DFT results

compound  symmetry  theory  result
InAlSe3  R-3  WC  cell volume (hexagonal axes, Z = 6) 694.0 Å³
HfMoN2  Pnma  r²SCAN  unit-cell volume (Z = 4) 173.0 Å³
GaSe  C2/m  LDA  volume of the conventional unit cell (Z = 12) 559.8 Å³
La3PdPtGe4  Cm  r²SCAN  unit cell volume 418.6 Å³; number of atoms in the cell 18; volume per atom 23.25 Å³
ZrTi2Nb2N5  I4mm  PET-OMAD-S (machine-learned potential)  cell volume 207.2 Å³; number of formula units Z 2
SnMoS4  Cm  r2SCAN+rVV10  conventional cell volume (Z = 2) 243.1 Å³
W2RuSi3  Pnma  r²SCAN  unit cell volume (24 atoms) 347.0 Å³
Zn3S2Se  P3m1  PET-OMat-S (machine-learned potential)  volume of the conventional unit cell 127.9 Å³; number of formula units Z 1; volume per atom 21.31 Å³